Calculated properties

fresnoite-type barium titanium germanate (P4bm, No. 100) by r2SCAN -> electron effective mass 3.90 electron masses
orthorhombic BaAgPuTe3 (Cmcm, No. 63) by r2SCAN+rVV10 -> energy above hull 0.0 meV/atom, cohesive energy 4.15 eV/atom, density 7.35 g/cm³, formation energy with spin-orbit coupling -1.355 eV/atom
orthorhombic KCNS, [100] axis strained uniaxially by +2% by SCAN (remark: doubtful) -> hole mass (harmonic mean over directions) 1.512 m_e
RbCu2(SO4)2(OH)·H2O (Cm) by r2SCAN -> nearest neighbours (H–O) 0.97 Å, nearest neighbours (S–O) 1.45 Å, nearest neighbours (Cu–O) 1.95 Å, nearest neighbours (Rb–O) 2.84 Å
orthorhombic Ba2TiS4 (Pnma, No. 62), La(Ba) defect, 4c position, (x, y, z) = (0.02, 0.25, 0.17) by r2SCAN+rVV10 with HSE06 band edges (remark: further charges may be stable) -> zero phonon line (hole capture at charge 0) 2.48 eV, relaxation energy (hole capture at charge 0) 0.45 eV, mean phonon energy (hole capture at charge 0) 33 meV, lower bound on the Huang Rhys factor (hole capture at charge 0) 13.8, classical barrier to nonradiative capture (hole capture at charge 0) 2.31 eV, emission peak if radiative (hole capture at charge 0) 2.03 eV
CuGa3As2Te2 (Fmm2) by HSE06+D3 -> formation energy -0.32 eV per atom
monoclinic CuPO3F·2H2O (P21/c, No. 14) by r2SCAN+U+rVV10 -> field gradient Vzz (Cu) -17.7 ×10²¹ V/m², field gradient's asymmetry (Cu) 0.96, quadrupole coupling size (Cu) 94.1 MHz, highest NQR line (Cu) 53.8 MHz, field gradient Vzz (P) 7.18 ×10²¹ V/m², field gradient's asymmetry (P) 0.09
monoclinic AgRhS2 (P21/m, No. 11) by r2SCAN -> rms displacement at 298 K (S, a) 0.080 Å, rms displacement at 298 K (S, b) 0.077 Å, rms displacement at 298 K (S, c) 0.074 Å